DFT results

| formula | symmetry | theory | result |
|---|---|---|---|
| EuCo3O6 | C2/m | r2SCAN+U | electrons per atom (filled shells, Eu 5d) 1.0; band centre from the Fermi level (filled shells, Eu 5d) -3.93 eV; electrons per atom (filled shells, Eu 4f) 6.3; band centre from the Fermi level (filled shells, Eu 4f) -1.33 eV; electrons per atom (filled shells, Co 3d) 7.2; band centre from the Fermi level (filled shells, Co 3d) -2.16 eV |
| Ti(AsO4)F | C2/c, no. 15 | DFT (r2SCAN) | electrons per atom (filled shells, O 2p) 4.9; band centre from the valence band top (filled shells, O 2p) -2.17 eV; electrons per atom (filled shells, F 2p) 5.5; band centre from the valence band top (filled shells, F 2p) -3.93 eV |
| BaTa(PO4)2 | C2/m, no. 12 | DFT (r2SCAN) | electrons per atom (filled shells, O 2p) 4.9; band centre from the valence band top (filled shells, O 2p) -6.40 eV |
| AgAl2 | P4/nmm, no. 129 | DFT (r2SCAN) | electrons per atom (filled shells, Ag 4d) 9.8; band centre from the Fermi level (filled shells, Ag 4d) -5.52 eV; electrons per atom (filled shells, Al 3p) 2.2; band centre from the Fermi level (filled shells, Al 3p) -4.39 eV |
| La2CuSe4 | P21/m | r2SCAN+rVV10 | electrons per atom (filled shells, La 5d) 1.8; electrons per atom (filled shells, La 4f) 0.2; band centre from the Fermi level (filled shells, La 4f) -2.23 eV; electrons per atom (filled shells, Cu 3d) 9.7; band centre from the Fermi level (filled shells, Cu 3d) -2.86 eV; electrons per atom (filled shells, Se 4p) 4.6 |
| Ti4FeIr5 | P4/mmm, no. 123 | DFT (r2SCAN) | electrons per atom (filled shells, Ti 3d) 2.8; band centre from the Fermi level (filled shells, Ti 3d) -3.23 eV; electrons per atom (filled shells, Fe 3d) 6.5; band centre from the Fermi level (filled shells, Fe 3d) -3.44 eV; electrons per atom (filled shells, Ir 5d) 8.0; band centre from the Fermi level (filled shells, Ir 5d) -3.79 eV |
| Cs2TlSbF6 | R3, no. 146 | DFT (r2SCAN) | electrons per atom (filled shells, Cs 5p) 5.9; band centre from the valence band top (filled shells, Cs 5p) -7.05 eV; electrons per atom (filled shells, Tl 6s) 1.8; band centre from the valence band top (filled shells, Tl 6s) -2.89 eV; electrons per atom (filled shells, Tl 6p) 0.5; band centre from the valence band top (filled shells, Tl 6p) -3.53 eV |
| LaIn2Ge | P4mm, no. 99 | DFT (r2SCAN) | electrons per atom (filled shells, In 5p) 1.8; band centre from the Fermi level (filled shells, In 5p) -3.09 eV; electrons per atom (filled shells, Ge 4s) 1.4; band centre from the Fermi level (filled shells, Ge 4s) -8.01 eV; electrons per atom (filled shells, Ge 4p) 2.7; band centre from the Fermi level (filled shells, Ge 4p) -2.26 eV |
| Pt2RhSn | P4/mmm, no. 123 | DFT (r2SCAN) | electrons per atom (filled shells, Sn 5p) 2.5; band centre from the Fermi level (filled shells, Sn 5p) -4.93 eV |
| Ca2Zn4Ga3Sn | P-4m2, no. 115 | DFT (r2SCAN) | electrons per atom (filled shells, Sn 5s) 1.5; band centre from the Fermi level (filled shells, Sn 5s) -7.61 eV; electrons per atom (filled shells, Sn 5p) 3.3; band centre from the Fermi level (filled shells, Sn 5p) -3.42 eV |
| Sc3ZrCo8 | R3m | DFT (r2SCAN) | electrons per atom (filled shells, Sc 3d) 2.0; band centre from the Fermi level (filled shells, Sc 3d) -2.25 eV; electrons per atom (filled shells, Zr 4d) 3.2; band centre from the Fermi level (filled shells, Zr 4d) -2.59 eV; electrons per atom (filled shells, Co 3d) 7.8; band centre from the Fermi level (filled shells, Co 3d) -2.43 eV |
| FeNiRhIr | Pmm2, no. 25 | DFT (r2SCAN) | electrons per atom (filled shells, Fe 3d) 6.5; band centre from the Fermi level (filled shells, Fe 3d) -3.58 eV; electrons per atom (filled shells, Ni 3d) 8.7; band centre from the Fermi level (filled shells, Ni 3d) -2.24 eV; electrons per atom (filled shells, Rh 4d) 8.3; band centre from the Fermi level (filled shells, Rh 4d) -2.87 eV |